Simulation summary

CdRbP (P63/mmc, no. 194), element: Rb by PBEsol, harmonic -> single-axis r.m.s. vibration amplitude of rubidium at 298 K calculated with the PBEsol functional 0.149 Å
Al6Th2Tb (P6/mmm, no. 191) by DFT (r2SCAN) -> density 6.29 g/cm3, energy relative to competing phases 31 meV/atom, total DOS at the Fermi energy 0.46 per eV per atom
Hf2CP (P-3m1, no. 164) by SevenNet-0 (machine-learned potential) -> elastic tensor component C44 80.83 GPa, Poisson's ratio (Voigt–Reuss–Hill average) 0.306, longitudinal sound velocity vl (polycrystalline) 4.917 km/s, transverse elastic wave velocity in the polycrystal 2.600 km/s, Debye temperature ΘD from the average sound velocity 348.8 K
Ca2Lu2O5 (C2/m) by hybrid DFT (HSE06) -> theoretical energy band gap 4.90 eV
Ba4Nb2WO12 (R3m) by DFT (r2SCAN) -> density 6.78 g/cm3, energy relative to competing phases -2 meV/atom, crystal binding energy relative to isolated atoms 6.42 eV atom⁻¹
Pt4TeS3 (I-42m, no. 121) by DFT (LDA) (remark: doubtful: the gap is so narrow that the bands may be inverted) -> hole conductivity effective mass (directional harmonic mean) 0.493 m_0
PbTlTe2Cl2 (Cmcm, no. 63) by r2SCAN+rVV10 -> optical transmission window width above the lowest-energy plasmon 0.00 eV, bandwidth of hyperbolic dispersion 1.90 eV, CIELAB chroma 27, lightness L* 68, a* 22, colour coordinate b* 16
ZrCl4 (Cmmm) by r2SCAN, of the electrons alone, at long wavelengths -> birefringence magnitude 0.232, refr. index 1.852